Computed values

Crystal	Space group	Theory	Bulk modulus of elasticity [GPa]
CH3NdO7S	P4_3	r²SCAN+rVV10	45.6
YZr2Ir3	P4/mmm	DFT (r2SCAN)	156